Computed values

C3H12Li2N6O7S (space group C2/c), (100) surface, ending in H over HON, from the bulk band edges by HSE06 hybrid DFT -> CBM depth below vacuum -0.21 eV
CaCO3 (space group P-1), (10-1) surface, ending in 2 O over C, from the bulk band edges by r2SCAN meta-GGA -> CBM depth below vacuum 1.21 eV
(101)-oriented Rb₂Cu₂TiS₄ surface (space group P4₂/mcm), outermost layer S, subsurface S, from the bulk band edges by r2SCAN meta-GGA -> CBM depth below vacuum 2.82 eV
Sr2V2O7 (space group C2/m), (010) surface, ending in Sr over 2 O, from the bulk band edges by HSE06 hybrid DFT -> CBM depth below vacuum 1.31 eV
(100)-oriented InGa₂AlO₆ surface (space group C2/c), outermost layer Ga, subsurface O, from the bulk band edges by r2SCAN meta-GGA -> CBM depth below vacuum 5.03 eV
(110)-oriented NaTl₂AlF₆ surface (space group Fm3̄m), 11.7 Å film by HSEsol+SOC -> CBM depth below vacuum 2.56 eV
(110)-oriented AgGaSeS surface (space group Cc), outermost layer Ag, subsurface Se, from the bulk band edges by HSE06 hybrid DFT -> CBM depth below vacuum 4.25 eV
Ti2TeSe6 (space group C2/m), sheet, 1 layer by MS-B86bl -> CBM depth below vacuum 4.94 eV
Zn4P6N12Se (space group I-43m), (100) surface, ending in 2 N over P4Se, from the bulk band edges by HSE06 hybrid DFT -> CBM depth below vacuum 2.49 eV
(100)-oriented titanyl sulfate surface (space group Pnma), outermost layer O, subsurface S, from the bulk band edges by HSE06 hybrid DFT -> CBM depth below vacuum 6.04 eV
Cs3H2F (space group I4/mmm), (100) surface, 10.8 Å film by HSEsol -> CBM depth below vacuum 0.78 eV
(001)-oriented Mg₂Ni₃O₈ surface (space group C2/m), outermost layer O, subsurface O and 2 Ni, from the bulk band edges by r2SCAN+U -> CBM depth below vacuum 6.22 eV
(010)-oriented Rb₂CuTaSe₄ surface (space group Fddd), 10.4 Å film by HISS -> CBM depth below vacuum 2.94 eV
ZrRhBi (space group F-43m), (111) surface, ending in Zr over Rh, from the bulk band edges by HSE06 hybrid DFT -> CBM depth below vacuum 2.46 eV
Ge2S3Se, sheet by DFT (PBEsol) -> CBM depth below vacuum 5.74 eV
Ba4HfO6 (space group R-3c), (01-12) surface, ending in O over Ba and HfO, from the bulk band edges by HSE06 hybrid DFT -> CBM depth below vacuum 0.68 eV